Simulation summary

GdLu2Al5O12 (I41/acd, tetragonal)
functional: r2SCAN+U, at the ground state's structure
estimated energy separation from the Ce³⁺ 5d state to the conduction band minimum: 0.55 eV